Computed values

[r2SCAN] monoclinic CsRb2LaF6 (space group C2/m): field gradient Vzz (Cs) = -6.32 ×10²¹ V/m², field gradient's asymmetry (Cs) = 0.21, quadrupole coupling size (Cs) = 0.524 MHz, highest NQR line (Cs) = 0.112 MHz, field gradient Vzz (Rb) = -3.86 ×10²¹ V/m², field gradient's asymmetry (Rb) = 0.96
[r²SCAN+U] monoclinic MgUF5 (space group C2/c): mean electron effective mass = 0.55 electron masses
[r²SCAN+rVV10] BPH4 (space group Amm2): density = 1.27 g/cm³, energy above competing phases = -3 meV/atom, cohesive energy = 3.37 eV/atom
[HSE06] tetragonal AgBiTe2 (space group P4/mmm): density of states within about 0.4 eV of the Fermi level = 0.309 states/eV per atom
[r²SCAN+rVV10] monoclinic Cr2Sn2S5 (space group Pc): density = 4.52 g/cm³, energy above competing phases = 39 meV/atom, cohesive energy = 4.09 eV/atom
[r2SCAN] monoclinic ordered Y3PSe1.5S0.5 (space group C2/m): plasma frequency = 3.71 eV, rms Fermi velocity = 6.15 ×10⁵ m/s, resistivity times mean free path = 23.3 ×10⁻¹⁶ Ω m², lowest plasma frequency = 3.05 eV, highest plasma frequency = 4.14 eV, resistivity times mean free path along best axis = 19.4 ×10⁻¹⁶ Ω m²
[r²SCAN + SOC] monoclinic HfTi2Ni2Pd2As4 (space group Pm) (remark: The undoped crystal's own electrons and holes change the coefficient by 10 μV/K or more up to 10²⁰ per cm³ at 300 K, up to 10²¹ at 600 K and up to 10²¹ at 900 K, and the second set's often at heavier doping and lower temperature too. Those values, of which some even have their sign reversed, hang on the overlap, and on giving electrons and holes the same relaxation time. r2SCAN can close a real gap. HSE06 gives these bands no gap): undoped Seebeck coefficient (best conducting, 300 K) = 17 μV/K, undoped Seebeck coefficient (best conducting, 600 K) = 51 μV/K, undoped Seebeck coefficient (best conducting, 900 K) = 56 μV/K, undoped Seebeck coefficient (second, 300 K) = -45 μV/K, undoped Seebeck coefficient (second, 600 K) = -48 μV/K, undoped Seebeck coefficient (second, 900 K) = -36 μV/K
[GFN1-xTB (tight binding)] Ag9Cu (space group C2/m): volume = 18.5 Å³ per atom
[r²SCAN+U] VMoF6 (space group R-3): vibrational free energy (50 K) = 55 meV/atom, vibrational free energy (100 K) = 54 meV/atom, vibrational free energy (200 K) = 43 meV/atom, vibrational free energy (298 K) = 24 meV/atom, vibrational free energy (600 K) = -73 meV/atom, vibrational free energy (1000 K) = -258 meV/atom
[r²SCAN with HSE06 band edges] KBi2CuS4 (space group Cmc21), S vacancy, site 4a at 0 0.43 0.01 (remark: further charges may be stable): zero phonon line (hole capture at charge 0) = 1.02 eV, relaxation energy (hole capture at charge 0) = 0.49 eV, mean phonon energy (hole capture at charge 0) = 10 meV, lower bound on the Huang Rhys factor (hole capture at charge 0) = 47.1, classical barrier to nonradiative capture (hole capture at charge 0) = 0.14 eV, emission peak if radiative (hole capture at charge 0) = 0.53 eV
[r²SCAN+U] Ca2VO4 (space group P21/c): elastic constant (C46) = -11.9 GPa
[r²SCAN+rVV10] triclinic C28H24N2O4S2 (space group P-1): distance to the next valence band = 0.50 eV
[r2SCAN] hexagonal CaNiZn (space group P6_3/mmc): states at the Fermi level = 0.49 per eV per atom
[HSE06 + SOC] orthorhombic Sr3Al2N4 (space group Pnna), electrons: Seebeck coefficient at 300 K (doping 1e+18 per cm³) = -360 μV/K, Seebeck coefficient at 300 K (doping 1e+19 per cm³) = -174 μV/K, Seebeck coefficient at 300 K (doping 1e+20 per cm³) = -50 μV/K
[r2SCAN] monoclinic ordered Na1.5Li0.5BeF4 (space group P2_1/c): electron density of states mass = 0.63 m_e, effective density of conduction states at 300 K = 1.3e+19 per cm³, distance to the next conduction band = 1.28 eV, hole density of states mass = 34 m_e, effective density of valence states at 300 K = 4.9e+21 per cm³, distance to the next valence band = 0.00 eV
[r2SCAN] tetragonal HfCu2Ga2 (space group P4/nmm): reflectance (450 nm) = 46 %, reflectance (550 nm) = 48 %, reflectance (633 nm) = 49 %, reflectance (650 nm) = 49 %